formula; space group; theory; result
InBi; P4/nmm; PBE+D3(BJ); conventional cell volume (Z = 2) 117.7 Å³
hcp Co; P63/mmc; r2SCAN; unit-cell volume (2 atoms) 21.24 Å³